Simulation summary

compound; symmetry; method; result
Li4Se3S; P3m1; r2SCAN+rVV10; "volume of the unit cell 147.2 Å³; number of formula units Z 1"
Sc4PAsBi2; P2/m; SevenNet-0 (machine-learned potential); "unit cell volume 186.4 Å³; number of formula units Z 1"
CaTaO3; P4/mbm; r2SCAN+D3(BJ)-ATM; "volume of the conventional unit cell (Z = 2) 122.2 Å³; volume per atom 12.22 Å³"
BaIn2Br4; I-42d; r2SCAN+rVV10; "unit cell volume 928.2 Å³; number of atoms in the cell 28"
BaO; R3m; r²SCAN; "cell volume (hexagonal axes) 1238 Å³; number of formula units Z 30; volume per atom 20.63 Å³"
Cs2LiBiI6; Fm-3m; r²SCAN; "unit cell volume (Z = 4) 1769 Å³; volume per atom 44.24 Å³"
AgAuP2O4; Pm; rev-vdW-DF2; "cell volume V (Z = 2) 244.5 Å³; volume per atom 15.28 Å³"
SnGe; P6_3mc; LDA; "volume of the unit cell 111.0 Å³; number of atoms in the cell 4"